Computed values

Q: What does r2SCAN+U and HSE06 give for MgFeTi4O10 (Amm2)?
A: The high-frequency dielectric constant is 4.67, the phonon contribution to the static permittivity is 17.1, the refractive index is 2.16, the Δn is 0.081, the sub-bandgap reflectance is 0.135 and the electronic polarizability volume is 24.2 Å³ per formula unit.

Task: estimate the DFT-r2SCAN result for PdPt4S8 (R-3m).
Answer: ε_2^inter(0.5 eV) 18, ε_2^inter(0.75 eV) 18, ε_2^inter(1 eV) 22, ε_2^inter(1.25 eV) 16, ε_2^inter(1.5 eV) 12 and ε_2^inter(2 eV) 11

Q: What does r2SCAN shifted to the HSE06 gap give for Sr2Zr3O8 (C2/m)?
A: The refractive index nearly perpendicular to (100) at a wavelength of 589 nm is 1.86, the principal refractive index at 589 nm (axis inclined 10° to c) is 1.94 and the refractive index n along [010] at λ = 589 nm is 1.95.

Task: estimate the r2SCAN+rVV10 result for BeGe2P2 (Pnna).
Answer: mean atomic volume 18.9 Å³/atom

Task: estimate the PET-OMat-S (machine-learned potential) result for rock-salt SnTe (Fm-3m).
Answer: formation energy -0.30 eV per atom
Experiment gives it a formation enthalpy of -60.7 kJ/mol (298 K).

Task: estimate the DFT-r2SCAN result for Sc3Zr2Sb3 (P63/mcm).
Answer: volume-normalised absorption cross-section of a small spherical particle in water over 400–700 nm 16 μm²/μm³ and volume-normalised absorption cross-section of a small spherical particle in water over 700–1350 nm 7.4 μm²/μm³

Task: estimate the DFT-r2SCAN result for MgNi3Sn2 (P6/mmm).
Answer: unscreened free-carrier plasma energy ħω_p 4.62 eV, smallest principal Drude plasma energy ħω_p 3.51 eV, energy of the lowest-lying plasmon 15.22 eV, localised surface plasmon Q factor (−ε_1/ε_2) for 633 nm light 0.28, solar-weighted absorptance of an optically thick sample 43 % and T_vis of a 10 nm film 36 %

Task: estimate the DFT-r2SCAN result for Fe2MnSb (Fm-3m).
Answer: ρ 8.59 g cm⁻³